Simulation summary

With r2SCAN meta-GGA, we obtain for CrRu2MgZn [Pmmn, orthorhombic] ((100)-plane biaxial strain: +0.75%) a distance from chromium to the furthest atom in its first coordination sphere of 3.128 Å and a lattice strain perpendicular to the (100) planes of -0.637 %.